Calculated properties

cubic GaCuPtMn in F-43m, #216; DFT (r2SCAN); imaginary part of the dielectric constant due to interband transitions at 0.5 eV 59; imaginary part of the dielectric constant due to interband transitions at 0.75 eV 16; imaginary part of the dielectric constant due to interband transitions at 1 eV 5.1; imaginary part of the dielectric constant due to interband transitions at 1.25 eV 5.0; imaginary part of the dielectric constant due to interband transitions at 1.5 eV 12; imaginary part of the dielectric constant due to interband transitions at 2 eV 9.6
orthorhombic Hf2O in Pnnm, #58; DFT (r2SCAN); imaginary part of the dielectric constant due to interband transitions at 0.5 eV 37; imaginary part of the dielectric constant due to interband transitions at 0.75 eV 29; imaginary part of the dielectric constant due to interband transitions at 1 eV 22; imaginary part of the dielectric constant due to interband transitions at 1.25 eV 18; imaginary part of the dielectric constant due to interband transitions at 1.5 eV 16; imaginary part of the dielectric constant due to interband transitions at 2 eV 14
trigonal Al8ZrSc3 in P3m1, #156; DFT (r2SCAN); imaginary part of the dielectric constant due to interband transitions at 0.5 eV 70; imaginary part of the dielectric constant due to interband transitions at 0.75 eV 44; imaginary part of the dielectric constant due to interband transitions at 1 eV 40; imaginary part of the dielectric constant due to interband transitions at 1.25 eV 29; imaginary part of the dielectric constant due to interband transitions at 1.5 eV 26; imaginary part of the dielectric constant due to interband transitions at 2 eV 28
RhCu3 in Pm-3m; DFT (r2SCAN); imaginary part of the dielectric constant due to interband transitions at 0.5 eV 111; imaginary part of the dielectric constant due to interband transitions at 0.75 eV 45; imaginary part of the dielectric constant due to interband transitions at 1 eV 39; imaginary part of the dielectric constant due to interband transitions at 1.25 eV 28; imaginary part of the dielectric constant due to interband transitions at 1.5 eV 22; imaginary part of the dielectric constant due to interband transitions at 2 eV 17
monoclinic Zn5Ag5Mg2 in C2/m, #12; DFT (r2SCAN); imaginary part of the dielectric constant due to interband transitions at 0.5 eV 92; imaginary part of the dielectric constant due to interband transitions at 0.75 eV 56; imaginary part of the dielectric constant due to interband transitions at 1 eV 32; imaginary part of the dielectric constant due to interband transitions at 1.25 eV 19; imaginary part of the dielectric constant due to interband transitions at 1.5 eV 17; imaginary part of the dielectric constant due to interband transitions at 2 eV 16
orthorhombic Ru2LaB2 in Fddd, #70; DFT (r2SCAN); imaginary part of the dielectric constant due to interband transitions at 0.5 eV 37; imaginary part of the dielectric constant due to interband transitions at 0.75 eV 33; imaginary part of the dielectric constant due to interband transitions at 1 eV 25; imaginary part of the dielectric constant due to interband transitions at 1.25 eV 20; imaginary part of the dielectric constant due to interband transitions at 1.5 eV 19; imaginary part of the dielectric constant due to interband transitions at 2 eV 23
tetragonal SnPdCu2S4 in I-42m, #121; DFT (r2SCAN); imaginary part of the dielectric constant due to interband transitions at 0.5 eV 36; imaginary part of the dielectric constant due to interband transitions at 0.75 eV 14; imaginary part of the dielectric constant due to interband transitions at 1 eV 7.7; imaginary part of the dielectric constant due to interband transitions at 1.25 eV 4.5; imaginary part of the dielectric constant due to interband transitions at 1.5 eV 5.6; imaginary part of the dielectric constant due to interband transitions at 2 eV 4.9
Nb4SnC2S in P-6m2; DFT (r2SCAN); imaginary part of the dielectric constant due to interband transitions at 0.5 eV 48; imaginary part of the dielectric constant due to interband transitions at 0.75 eV 59; imaginary part of the dielectric constant due to interband transitions at 1 eV 49; imaginary part of the dielectric constant due to interband transitions at 1.25 eV 42; imaginary part of the dielectric constant due to interband transitions at 1.5 eV 31; imaginary part of the dielectric constant due to interband transitions at 2 eV 16